Simulation summary

We ran r2SCAN+rVV10 on triclinic SnNbF<sub>6</sub> in P-1 and found that its volume of the unit cell is 124.7 Å³ and its number of atoms in the cell is 8. When CaNi12B6 in R-3m is calculated with DFT-r2SCAN, the unit cell volume (hexagonal axes) is 566.6 Å³ and the number of atoms in the cell is 57. We ran r2SCAN+rVV10 on hexagonal PdBi in P6<sub>3</sub>/mmc and found that its unit cell volume (4 atoms) is 89.12 Å³ and its volume per atom is 22.28 Å³. When tetragonal ScHfRuCu in P4mm is calculated with DFT-r2SCAN, the unit cell volume is 67.44 Å³ and the number of atoms in the cell is 4. When tetragonal K<sub>2</sub>LiNbF<sub>6</sub> in I4/mmm is calculated with DFT-r2SCAN, the cell volume (20 atoms) is 276.8 Å³ and the volume per atom is 13.84 Å³. When tetragonal Fr<sub>2</sub>PaOF<sub>5</sub> in I4mm is calculated with r2SCAN+rVV10, the cell volume V (Z = 2) is 422.8 Å³. We ran r2SCAN+U on TlCrO2 in R-3m and found that its unit-cell volume (hexagonal axes) is 157.1 Å³, its number of formula units Z is 3 and its volume per atom is 13.09 Å³. We ran DFT-r2SCAN on ScPt4Al in I4/mmm and found that its volume of the conventional unit cell (Z = 4) is 367.4 Å³. We ran PET-OMat-S (machine-learned potential) on tetragonal zinc(II) oxide in P4<sub>2</sub>/mnm and found that its cell volume is 103.9 Å³ and its number of atoms in the cell is 8. We ran DFT-PBEsol on tetragonal TaW<sub>5</sub>Mo<sub>4</sub> in P4/mmm and found that its unit-cell volume is 157.0 Å³ and its number of atoms in the cell is 10. When trigonal Hf<sub>2</sub>In<sub>2</sub>N in P-3m1 is calculated with DFT-r2SCAN, the volume of the unit cell is 90.80 Å³ and the number of formula units Z is 1. We ran DFT-PBEsol on trigonal TiNb<sub>2</sub>Mo<sub>2</sub>N<sub>5</sub> in P3m1 and found that its unit cell volume (10 atoms) is 101.2 Å³. We ran DFT (LDA) on orthorhombic Ba<sub>3</sub>O in Cmme and found that its unit cell volume is 760.5 Å³, its number of atoms in the cell is 16 and its volume per atom is 47.53 Å³. We ran SevenNet-l3i5 (machine-learned potential) on CaMnPH in P63mc (remark: not the ground state) and found that its cell volume V (Z = 2) is 127.6 Å³. When rhombohedral Y<sub>2</sub>Al<sub>5</sub>C<sub>5</sub> in R3m is calculated with DFT-r2SCAN, the unit-cell volume (hexagonal axes) is 459.7 Å³ and the number of formula units Z is 3. We ran SevenNet-0 (machine-learned potential) on rhombohedral Ba<sub>2</sub>Pt<sub>3</sub>O<sub>8</sub> in R-3m and found that its conventional cell volume (hexagonal axes) is 625.4 Å³ and its number of formula units Z is 3. We ran DFT-PBEsol on Sr2MnTeO6 in C2/m and found that its volume of the conventional unit cell (Z = 2) is 256.9 Å³. We ran PET-OMat-S (machine-learned potential) on monoclinic HgZnCdSe<sub>3</sub> in Cc and found that its cell volume (Z = 4) is 669.8 Å³. We ran PET-OMAD-S+D3(BJ) (machine-learned potential) on Cd4ZnS4Te in R3m and found that its unit cell volume (hexagonal axes) is 733.8 Å³, its number of formula units Z is 3 and its volume per atom is 24.46 Å³. When Au4Se4IBr3 in P1 is calculated with DFT-PBEsol, the unit cell volume is 337.3 Å³, the number of formula units Z is 1 and the volume per atom is 28.11 Å³. When tetragonal W<sub>6</sub>PtAl in P-4m2 is calculated with PET-OMat-S (machine-learned potential), the unit cell volume (16 atoms) is 253.8 Å³. When Rb3PrBi2S6 in C2/m is calculated with r2SCAN+rVV10, the conventional cell volume is 690.0 Å³ and the number of formula units Z is 2. We ran DFT-r2SCAN on tetragonal NaLi<sub>2</sub>P<sub>2</sub> in I4/mmm and found that its unit cell volume (10 atoms) is 171.9 Å³. We ran r2SCAN+U on Cu2P3O9 in C2/m and found that its unit cell volume (56 atoms) is 677.0 Å³ and its volume per atom is 12.09 Å³.